S5 Sc7 Si1 (Cmcm) | r2SCAN meta-GGA | E_above_hull: 15 meV per atom | atomisation energy per atom: 5.45 eV per atom | N(E_F): 0.63 per eV per atom | bare electronic specific heat coefficient γ: 19.2 mJ/(mol K²) | D_calc: 3.48 g/cm3
Ag2 Au6 Sn1 (C2/m) | r2SCAN meta-GGA | E_above_hull: 44 meV per atom | atomisation energy per atom: 3.32 eV per atom | N(E_F): 0.28 per eV per atom | bare electronic specific heat coefficient γ: 6.03 mJ/(mol K²) | D_calc: 15.45 g/cm3 | formation enthalpy with spin-orbit coupling: -0.027 eV per atom
Ni5 Zn1 (Cmmm) | r2SCAN meta-GGA | E_above_hull: 17 meV per atom | atomisation energy per atom: 4.19 eV per atom | N(E_F): 0.96 per eV per atom | bare electronic specific heat coefficient γ: 13.62 mJ/(mol K²) | D_calc: 9.16 g/cm3
Ga1 Te2 Zr6 (P-62m) | r2SCAN meta-GGA | E_above_hull: 0.0 meV per atom | atomisation energy per atom: 5.30 eV per atom | N(E_F): 0.79 per eV per atom | bare electronic specific heat coefficient γ: 16.74 mJ/(mol K²) | D_calc: 7.35 g/cm3 | formation enthalpy with spin-orbit coupling: -0.687 eV per atom
Ti4W2Al3C3 (C2/c) | r2SCAN meta-GGA | E_above_hull: 12 meV per atom | atomisation energy per atom: 6.33 eV per atom | N(E_F): 0.32 per eV per atom | bare electronic specific heat coefficient γ: 9.0 mJ/(mol K²) | D_calc: 6.98 g/cm3 | formation enthalpy with spin-orbit coupling: -0.635 eV per atom
Sb1 Te4 Y5 (I4/mmm) | r2SCAN+rVV10 | E_above_hull: 22 meV per atom | atomisation energy per atom: 4.99 eV per atom | N(E_F): 0.45 per eV per atom | bare electronic specific heat coefficient γ: 10.5 mJ/(mol K²) | D_calc: 6.13 g/cm3 | formation enthalpy with spin-orbit coupling: -1.529 eV per atom
As2 I3 P1 Pb6 (C2/m) | r2SCAN+rVV10 | E_above_hull: 0.0 meV per atom | atomisation energy per atom: 3.08 eV per atom | N(E_F): 0.03 per eV per atom | bare electronic specific heat coefficient γ: 0.7 mJ/(mol K²) | D_calc: 7.77 g/cm3 | formation enthalpy with spin-orbit coupling: -0.277 eV per atom
Ag3 Pd12 V1 (P4/mmm) | r2SCAN meta-GGA | E_above_hull: 25 meV per atom | atomisation energy per atom: 4.01 eV per atom | N(E_F): 1.07 per eV per atom | bare electronic specific heat coefficient γ: 40.3 mJ/(mol K²) | D_calc: 11.27 g/cm3
Zr6NiC4 (Cmcm) | r2SCAN meta-GGA | E_above_hull: 11 meV per atom | atomisation energy per atom: 7.15 eV per atom | N(E_F): 0.29 per eV per atom | bare electronic specific heat coefficient γ: 7.6 mJ/(mol K²) | D_calc: 6.67 g/cm3
Br7 Cr2 Cs2 K1 (I4/mmm) | r2SCAN+U+rVV10 | E_above_hull: 43 meV per atom | N(E_F): 0.18 per eV per atom | bare electronic specific heat coefficient γ: 4.9 mJ/(mol K²) | D_calc: 4.17 g/cm3
Ag3 Br7 Ir1 (Cm) | r2SCAN+rVV10 | E_above_hull: 56 meV per atom | atomisation energy per atom: 2.84 eV per atom | N(E_F): 0.31 per eV per atom | bare electronic specific heat coefficient γ: 8.1 mJ/(mol K²) | D_calc: 5.80 g/cm3 | formation enthalpy with spin-orbit coupling: -0.336 eV per atom
Rh2 Ti1 (Pnma) | r2SCAN meta-GGA | E_above_hull: 0.0 meV per atom | atomisation energy per atom: 5.97 eV per atom | N(E_F): 0.46 per eV per atom | bare electronic specific heat coefficient γ: 3.24 mJ/(mol K²) | D_calc: 9.86 g/cm3
In1 La1 Zn1 (P6_3/mmc) | r2SCAN meta-GGA | E_above_hull: 39 meV per atom | atomisation energy per atom: 3.16 eV per atom | N(E_F): 0.36 per eV per atom | bare electronic specific heat coefficient γ: 2.55 mJ/(mol K²) | D_calc: 6.78 g/cm3
In1 Ir1 La4 (F-43m) | r2SCAN meta-GGA | E_above_hull: 4 meV per atom | atomisation energy per atom: 4.81 eV per atom | N(E_F): 0.94 per eV per atom | bare electronic specific heat coefficient γ: 13.38 mJ/(mol K²) | D_calc: 7.79 g/cm3 | formation enthalpy with spin-orbit coupling: -0.600 eV per atom
TiCoIrGa (F-43m) | r2SCAN meta-GGA | E_above_hull: 0.0 meV per atom | atomisation energy per atom: 5.57 eV per atom | N(E_F): 0.30 per eV per atom | bare electronic specific heat coefficient γ: 2.88 mJ/(mol K²) | D_calc: 11.32 g/cm3 | formation enthalpy with spin-orbit coupling: -0.716 eV per atom
Mn1 Sn1 Ti1 (P6_3/mmc) | r2SCAN meta-GGA | E_above_hull: 0.0 meV per atom | atomisation energy per atom: 4.01 eV per atom | N(E_F): 0.60 per eV per atom | bare electronic specific heat coefficient γ: 4.23 mJ/(mol K²) | D_calc: 6.95 g/cm3 | formation enthalpy with spin-orbit coupling: -0.289 eV per atom